triclinic HfTaRh₂ (P1̄) was studied in optB88-vdW, where its DOS near EF (about ±0.4 eV) equals 0.676 states/eV per atom.

orthorhombic Mg₃HgS₄ (Pmn2₁) was studied in DFT-r2SCAN, where its max. EO coefficient rij equals 2.29 pm/V, its (n³r)_max equals 22.3 pm/V and its maximum n³r/ε with ε along the applied field equals 2.56 pm/V.

Within DFT-HSE06, C12H8F12I2N2 (P-1) is found to have a calculated energy gap of 5.4 eV.

Electron transport in orthorhombic CuScZrSe₄ (Imma) was studied in r²SCAN + spin-orbit coupling (remark: The undoped crystal's own electrons and holes change the coefficient by 10 μV/K or more up to 10¹⁹ per cm³ at 300 K, up to 10²⁰ at 600 K and up to 10²⁰ at 900 K, and the second set's often at heavier doping and lower temperature too. Those values, of which some even have their sign reversed, hang on the overlap, and on giving electrons and holes the same relaxation time. r2SCAN can close a real gap. HSE06 gives these bands a gap of 0.31 eV), where its S (900 K, doping 1e+18 cm⁻³) equals 1 μV/K, its S (900 K, doping 1e+19 cm⁻³) equals -11 μV/K, its S (900 K, doping 1e+20 cm⁻³) equals -94 μV/K and its S (900 K, doping 1e+21 cm⁻³) equals -100 μV/K.

Within r²SCAN+rVV10, monoclinic Rb₃Mn₂Se₄ (C2/c) is found to have a DOS(EF) of 0.30 per eV per atom.

orthorhombic UNiRuPt (Pmmm) was studied in DFT-r2SCAN, where its U-projected spin moment magnitude from a calculation with spin-orbit coupling equals 0.00 μ_B, its Ni-projected spin moment magnitude from a calculation with spin-orbit coupling equals 0.00 μ_B, its Ru-projected spin moment magnitude from a calculation with spin-orbit coupling equals 0.00 μ_B and its net spin magnetic moment including spin–orbit interaction equals 0.00 μB per formula unit.

tetragonal Cd₅SSe₄ (I4̄m2) was studied in DFT-r2SCAN, where its ΔEf equals -0.8 eV atom⁻¹.

Within r²SCAN with HSE06 band edges, Pd on Bi's site in Bi2PdZrO6 (C2) (in the growth that favours it most) is found to have a charge-state +1 formation energy (EF at the VB maximum) of 2.82 eV, a charge-state -1 formation energy (EF at the VB maximum) of 2.64 eV, a charge-state -2 formation energy (EF at the VB maximum) of 3.65 eV and a charge-state -3 formation energy (EF at the VB maximum) of 5.74 eV.

Electrons in Pb2PdCl6 (P21/c) was studied in HSE06 + spin-orbit coupling (remark: The electrons are so heavy that they may hop rather than move in bands, which the calculation assumes), where its S (900 K, doping 1e+18 cm⁻³) equals -773 μV/K, its S (900 K, doping 1e+19 cm⁻³) equals -575 μV/K, its S (900 K, doping 1e+20 cm⁻³) equals -376 μV/K and its S (900 K, doping 1e+21 cm⁻³) equals -169 μV/K.

Within DFT-r2SCAN, CaSnSiO5 (C2/c) (remark: has imaginary modes) is found to have a most negative vibrational frequency of the lattice of -24 1/cm, a phonon cutoff frequency of 1005 1/cm and a zone-center wavenumber νLO of the highest longitudinal mode of 1005 1/cm.

The (001) surface of Rh2B (Pnnm) (7.9 Å film) was studied in DFT-r2SCAN, where its work function φ equals 5.0 eV.

Within DFT-PBEsol, wurtz-kesterite Ag₂ZnSiS₄ (+1.5% biaxial strain in the (010) plane) is found to have a strain-induced change in total energy of 2.921 meV atom⁻¹ and an average in-plane normal stress (+ tensile, − compressive) of 1.541 GPa.

Within DFT-r2SCAN, orthorhombic PbIn₂O₅ (Cmcm) is found to have a c-axis electron effective mass of 0.16 m₀, an effective mass of electrons along the crystallographic b axis of 0.21 m₀ and an electron effective mass along the a axis of 0.23 m₀.

cubic SrMnIn₃ (Pm3̄m) (+2% uniaxial strain along [001]) was studied in DFT-PBEsol, where its calculated energy gap equals 0.0 eV.

tetragonal SrCa₄Te₅ (I4/mmm) was studied in DFT-HSE06, where its calculated smallest direct gap equals 2.37 eV, its calculated Eg (with SOC) equals 2.00 eV and its calculated min. direct gap (incl. SOC) equals 2.06 eV.

AgZnAl (P3m1) was studied in DFT-r2SCAN, where its mean net atomic charge of Ag from Bader analysis equals -0.47 e, its mean net atomic charge of Zn from Bader analysis equals -0.20 e and its mean net atomic charge of Al from Bader analysis equals 0.66 e.

Within DFT-r2SCAN, monoclinic TiV₂Nb₂Cr₂ (C2/m) is found to have a ΔEf of 0.1 eV atom⁻¹.

Vanadium replacing cadmium in tetragonal Cd₂TeSe (I4̄2d) was studied in r²SCAN+rVV10 with HSE06 band edges, where its zero-phonon line for hole capture in charge state 0 equals 1.06 eV, its dFC (hole capture, initial charge state 0) equals 0.31 eV, its ⟨ħω⟩ (h⁺ capture, initial q = 0) equals 18 meV, its lower bound on the electron–phonon coupling strength (Huang–Rhys S) for hole capture at defect charge 0 equals 17.3, its classical activation barrier to radiationless hole capture at a centre of charge 0 equals 0.47 eV and its Eem (radiative h⁺ capture, initial charge 0) equals 0.75 eV.

tetragonal LaPS₄ (I4₁/acd) (at 300 K) was studied in r²SCAN+rVV10, where its phonon frequency below which 50% of the heat is carried for a grain size of 100 nm equals 37 1/cm and its phonon frequency below which 90% of the heat is carried for a grain size of 100 nm equals 82 1/cm.

Within DFT-HSE06, Hg3CdBr8 (R-3m) is found to have a calculated energy gap of 2.8 eV.

Within r²SCAN+rVV10, triclinic (C₈H₆O₄)(C₄H₄N₂) (P1̄) is found to have a ΔE_hull of 216 meV atom⁻¹, an E_coh per atom of 5.19 eV atom⁻¹ and a mass density of 1.61 g/cm3.

Rh2MnAl (P4/mmm) was studied in r²SCAN + spin-orbit coupling, where its magnetocrystalline anisotropy constant equals -0.24 MJ/m³, its magnetocrystalline anisotropy (MCA) equals -0.082 meV per magnetic atom and its spin magnetisation equals 0.93 T.

B1 ThSb(110) (terminated by a half layer of ThSb, with ThSb beneath) was studied in r²SCAN+rVV10, where its work function φ equals 3.5 eV.

Holes in monoclinic CaAuScSe₃ (P2₁/m) was studied in HSE06 + spin-orbit coupling, where its S (300 K, doping 1e+18 cm⁻³) equals 367 μV/K, its S (300 K, doping 1e+19 cm⁻³) equals 231 μV/K and its S (300 K, doping 1e+20 cm⁻³) equals 81 μV/K.

Within DFT-r2SCAN, Na2MgSiO4 (Pc) is found to have an average on-site harmonic force constant for sodium of 65 N/m, an average on-site harmonic force constant for magnesium of 235 N/m, an average on-site harmonic force constant for silicon of 730 N/m and an average on-site harmonic force constant for oxygen of 282 N/m.

Within HSE06 + spin-orbit coupling, the interface of InAlP (In fraction 0.0625) with GaAs on a (110) GaAs substrate is found to have a CBM of GaAs relative to In₀.₀₆₂₅Al₀.₉₃₇₅P of 0.126 eV, a VBM of In₀.₀₆₂₅Al₀.₉₃₇₅P relative to GaAs of -0.888 eV, a calculated bandgap of In₀.₀₆₂₅Al₀.₉₃₇₅P of 2.067 eV and a calculated bandgap of GaAs of 1.304 eV.

Within r²SCAN shifted to the HSE06 gap, rhombohedral Zn₂InCr₃S₈ (R3̄m) is found to have an ordinary index no at 589 nm (E ⊥ c) of 2.97 and an index of refraction for c-polarized light (589 nm) of 2.92.

hexagonal TaC₂ (P6/mmm) was studied in DFT-PBEsol, where its DOS near EF (about ±0.2 eV) equals 0.449 states/eV per atom and its ⟨vF⟩ equals 7.894 10⁵ m/s.

orthorhombic Ba₅Sn₂Te₂ (Cmce) was studied in DFT-HSE06, where its calculated energy gap equals 0.8 eV.

tetragonal Y₃MoRu₄ (P4/mmm) was studied in DFT (LDA), where its volume per atom equals 17 Å³ per atom.

Electron transport in rhombohedral La₂OSeF₂ (R3̄m) was studied in r²SCAN + spin-orbit coupling, where its S (300 K, doping 1e+18 cm⁻³) equals -600 μV/K, its S (300 K, doping 1e+19 cm⁻³) equals -402 μV/K, its S (300 K, doping 1e+20 cm⁻³) equals -205 μV/K and its S (300 K, doping 1e+21 cm⁻³) equals -55 μV/K.

orthorhombic Ga₂TaSbO₈ (Cmmm) was studied in DFT-PBEsol, where its lowest optical phonon frequency at Γ (imaginary shown as negative) equals 49.18 1/cm, its mean clamped-ion dielectric constant equals 4.948 and its n∞ (orientational average) equals 2.224.